According to PBE, SiO2 (I4/mcm) has a magnetic moment of 0.00 μB/formula unit. At the r2SCAN+D3(BJ) level, VS2 (vanadium disulfide) (R3m) (remark: other calculations of this phase find no net moment) shows a magnetic moment of 0.97 μB/formula unit. According to LDA, ErGa2 (P6/mmm) (remark: other calculations of this phase find no net moment) has a magnetic moment per formula unit of 2.38 μB. At the r2SCAN+rVV10 level, NaTcH2Cl8 (C2/m) shows a net moment per formula unit of 2.00 μB. According to r2SCAN+U, MnFeO3 (Pna21) has a total spin moment of 0.00 μB/formula unit. At the r2SCAN+rVV10 level, NaLa6OsI12 (R-3) shows a magnetic moment per formula unit of 0.00 μB. At the r2SCAN+U level, Ba2CuMgFe2F14 (C2/c) shows a net magnetic moment of 9.0 μB/formula unit. According to r2SCAN+rVV10, PbSn2GeTe4 (Pm) has a M_tot per f.u. of 0.00 μB.